First-principles data

r²SCAN shifted to the HSE06 gap gives trigonal Cd2MgO3 (#164) a theoretical onset energy in excess of the band gap Eg of 0.90 eV, a direct optical absorption onset E_onset at 10 μm⁻¹ of 3.37 eV, an optical absorption coefficient for vertical transitions at a wavelength of 589 nm of 0.00 per μm and a theoretical maximum power conversion efficiency of a 0.5 μm thick solar cell from direct absorption of 4.4 %.
r²SCAN shifted to the HSE06 gap predicts that AgPuO3 (Pnma) has a theoretical onset energy in excess of the band gap Eg of 0.12 eV, a direct optical absorption onset E_onset at 10 μm⁻¹ of 2.27 eV, an optical absorption coefficient for vertical transitions at a wavelength of 589 nm of 3.7 per μm and a theoretical maximum power conversion efficiency of a 0.5 μm thick solar cell from direct absorption of 21.4 %.